Calculated properties

Within DFT (PBE), sphalerite ZnSe is found to have a volume of the unit cell of 188.2 Å³, a number of atoms in the cell of 8 and a volume per atom of 23.53 Å³.
LiAlS2 (space group R3m) was studied in DFT (PBE), where its conventional cell volume (hexagonal axes, Z = 3) equals 241.7 Å³ and its volume per atom equals 20.14 Å³.